* monoclinic BeZnTeS (Cm): HSE (remark: doubtful: it includes the strain energy of another functional's geometry) E$_{mix}$ (ref. BeZnS$_{2}$ and BeZnTe$_{2}$, both Cm) 65.54 meV per atom